Simulation summary

Task: estimate the DFT (PBEsol) result for a neutral Al vacancy in InAlBSb3 (space group Imm2) (30-atom cell).
Answer: DOS near E$_F$ (about ±0.4 eV) 0.256 states/eV per atom